DFT results

crystal  space group  case  functional  result
K-Au-Bi compound K3Au3Bi2  R-3m  -  r²SCAN shifted to the HSE06 gap with spin–orbit coupling  calculated E_onset − Eg 0.07 eV; direct optical absorption onset E_onset at 10 μm⁻¹ 1.59 eV; optical absorption coefficient for vertical transitions at a wavelength of 589 nm 47 per μm; η_max of an ideal 0.5 μm thick solar cell (direct transitions only) 23.8 %
YTiS3 (yttrium titanium sulfide)  P21/c  -  r2SCAN  Bader partial charge averaged over Y sites 2.03 e; Bader partial charge averaged over Ti sites 1.71 e; Bader partial charge averaged over S sites -1.24 e
ZrV2CuN  P4/mmm  on the lattice of ZrTi2CuN  PBEsol  calculated band-gap energy 0.0 eV
FeNiPt2  P4/mmm  -  r2SCAN  DOS at EF with SOC 0.53 per eV per atom; atomisation energy per atom including spin-orbit effects 5.16 eV/atom